Simulation summary

Compound & Symmetry & Case & Functional & Volume [Å³/atom] \\
\hline
Cu₄Si₅S₈ & I-4m2, #119 & - & hybrid DFT (HSE06) & 24.9 \\
MgInBr₂Cl & P4/mmm, #123 & +3% uniaxial strain along [110] & DFT (PBEsol) & 27.2 \\
HfNb₄ & Fmmm, #69 & - & PET-MAD-S 1.6 (machine-learned potential) & 18.9 \\
AsSBr & P2₁/m, #11 & - & DFT (LDA) & 23.5 \\